Q: What does r²SCAN give for Mg<sub>2</sub>Pd<sub>3</sub>Ga<sub>2</sub> intermetallic [C2/m]?
A: The 4d orbital population per Pd atom (occupied states) is 9.5, the palladium 4d band centre (filled states only, Fermi level at zero) is -3.47 eV, the 4s orbital population per Ga atom (occupied states) is 1.2, the gallium 4s band centre (filled states only, Fermi level at zero) is -6.62 eV, the 4p orbital population per Ga atom (occupied states) is 2.3 and the gallium 4p band centre (filled states only, Fermi level at zero) is -3.11 eV.

Q: What does r²SCAN+rVV10 give for CdSb2S3Br2 [C2/m]?
A: The 4d orbital population per Cd atom (occupied states) is 10, the normalized first moment of the occupied Cd 4d projected density of states about the VBM is -7.86 eV, the 5s orbital population per Sb atom (occupied states) is 1.9, the normalized first moment of the occupied Sb 5s projected density of states about the VBM is -7.93 eV, the 5p orbital population per Sb atom (occupied states) is 2.4 and the 3p orbital population per S atom (occupied states) is 4.6.

Task: estimate the r²SCAN result for HfPd<sub>4</sub>Au<sub>3</sub> intermetallic [P4/mmm].
Answer: 5d orbital population per Hf atom (occupied states) 2.8, hafnium 5d band centre (filled states only, Fermi level at zero) -3.31 eV, 4d orbital population per Pd atom (occupied states) 9.3, palladium 4d band centre (filled states only, Fermi level at zero) -2.72 eV, 5d orbital population per Au atom (occupied states) 9.7 and gold 5d band centre (filled states only, Fermi level at zero) -4.29 eV

Q: What does r²SCAN+rVV10 give for the cesium lithium titanium antimonide Cs<sub>2</sub>LiTiSb<sub>2</sub> [Ibam]?
A: The 5p orbital population per Cs atom (occupied states) is 5.9, the normalized first moment of the occupied Cs 5p projected density of states about the VBM is -9.85 eV, the 3d orbital population per Ti atom (occupied states) is 2.8, the normalized first moment of the occupied Ti 3d projected density of states about the VBM is -1.08 eV, the 5s orbital population per Sb atom (occupied states) is 1.7 and the normalized first moment of the occupied Sb 5s projected density of states about the VBM is -8.41 eV.

Task: estimate the r²SCAN result for K<sub>3</sub>BF<sub>6</sub> [Cmc2<sub>1</sub>].
Answer: 3p orbital population per K atom (occupied states) 6.0, normalized first moment of the occupied K 3p projected density of states about the VBM -10.30 eV, 2p orbital population per B atom (occupied states) 0.8, normalized first moment of the occupied B 2p projected density of states about the VBM -5.97 eV, 2p orbital population per F atom (occupied states) 5.7 and normalized first moment of the occupied F 2p projected density of states about the VBM -2.46 eV

Q: What does r²SCAN give for beta-AgMgSb?
A: The 4d orbital population per Ag atom (occupied states) is 9.9, the silver 4d band centre (filled states only, Fermi level at zero) is -5.58 eV, the 5s orbital population per Sb atom (occupied states) is 1.8, the antimony 5s band centre (filled states only, Fermi level at zero) is -9.79 eV, the 5p orbital population per Sb atom (occupied states) is 4.5 and the antimony 5p band centre (filled states only, Fermi level at zero) is -3.06 eV.

Task: estimate the r²SCAN result for AgC4PN4F2 [Pbcm].
Answer: 4d orbital population per Ag atom (occupied states) 9.8, normalized first moment of the occupied Ag 4d projected density of states about the VBM -0.75 eV, 2p orbital population per C atom (occupied states) 2.4, normalized first moment of the occupied C 2p projected density of states about the VBM -3.75 eV, 3p orbital population per P atom (occupied states) 1.8 and normalized first moment of the occupied P 3p projected density of states about the VBM -8.83 eV

Task: estimate the r²SCAN+U result for the thallium neptunium fluoride Tl<sub>2</sub>NpF<sub>6</sub> [P4<sub>2</sub>/mnm].
Answer: 6s orbital population per Tl atom (occupied states) 1.9, normalized first moment of the occupied Tl 6s projected density of states about the VBM -2.88 eV, 6p orbital population per Tl atom (occupied states) 0.4, normalized first moment of the occupied Tl 6p projected density of states about the VBM -4.10 eV, 6d orbital population per Np atom (occupied states) 1.2 and normalized first moment of the occupied Np 6d projected density of states about the VBM -4.52 eV

Task: estimate the r²SCAN result for Nb5Ir4Au [P4/mmm].
Answer: 4d orbital population per Nb atom (occupied states) 4.2, niobium 4d band centre (filled states only, Fermi level at zero) -2.60 eV, 5d orbital population per Ir atom (occupied states) 7.9, iridium 5d band centre (filled states only, Fermi level at zero) -3.27 eV, 5d orbital population per Au atom (occupied states) 9.5 and gold 5d band centre (filled states only, Fermi level at zero) -5.33 eV

Task: estimate the r²SCAN result for the yttrium magnesium silicide YMg<sub>2</sub>Si<sub>2</sub> [P4/mmm].
Answer: 4d orbital population per Y atom (occupied states) 2.3, yttrium 4d band centre (filled states only, Fermi level at zero) -2.44 eV, 3p orbital population per Si atom (occupied states) 3.6 and silicon 3p band centre (filled states only, Fermi level at zero) -3.21 eV

Task: estimate the r²SCAN result for the zirconium molybdenum indium carbide Zr<sub>4</sub>Mo<sub>2</sub>In<sub>3</sub>C<sub>3</sub> [C2/c].
Answer: 5p orbital population per In atom (occupied states) 2.2, indium 5p band centre (filled states only, Fermi level at zero) -3.02 eV, 2p orbital population per C atom (occupied states) 3.2 and carbon 2p band centre (filled states only, Fermi level at zero) -4.25 eV

Task: estimate the r²SCAN result for the cobalt tin telluride Co<sub>3</sub>SnTe<sub>5</sub> [P2/m].
Answer: 5s orbital population per Te atom (occupied states) 1.8, tellurium 5s band centre (filled states only, Fermi level at zero) -12.11 eV, 5p orbital population per Te atom (occupied states) 4.2 and tellurium 5p band centre (filled states only, Fermi level at zero) -3.98 eV

Q: What does r²SCAN give for Ti5Ni3 [I4/mcm]?
A: The 3d orbital population per Ti atom (occupied states) is 3.0, the titanium 3d band centre (filled states only, Fermi level at zero) is -1.63 eV, the 3d orbital population per Ni atom (occupied states) is 8.8 and the nickel 3d band centre (filled states only, Fermi level at zero) is -2.59 eV.

Task: estimate the r²SCAN+rVV10 result for C<sub>13</sub>H<sub>3</sub>BBr<sub>6</sub>F<sub>2</sub>N<sub>2</sub>S [P-1].
Answer: 2p orbital population per C atom (occupied states) 2.6, normalized first moment of the occupied C 2p projected density of states about the VBM -5.45 eV, 1s orbital population per H atom (occupied states) 0.7, normalized first moment of the occupied H 1s projected density of states about the VBM -6.98 eV, 2p orbital population per B atom (occupied states) 1.1 and normalized first moment of the occupied B 2p projected density of states about the VBM -7.33 eV

Task: estimate the r²SCAN+U result for CrZnP<sub>2</sub>O<sub>7</sub> [P-1].
Answer: 2p orbital population per O atom (occupied states) 4.9 and normalized first moment of the occupied O 2p projected density of states about the VBM -5.44 eV

Task: estimate the r²SCAN result for Sc<sub>4</sub>AsO<sub>2</sub> [Cccm].
Answer: 3d orbital population per Sc atom (occupied states) 1.7, scandium 3d band centre (filled states only, Fermi level at zero) -2.70 eV, 4s orbital population per As atom (occupied states) 1.6, arsenic 4s band centre (filled states only, Fermi level at zero) -11.59 eV, 4p orbital population per As atom (occupied states) 4.1 and arsenic 4p band centre (filled states only, Fermi level at zero) -3.52 eV